First-principles data

* TaTiC2 [P4/mmm]: PET-OMAD-S (machine-learned potential) conventional cell volume (4 atoms) 41.75 Å³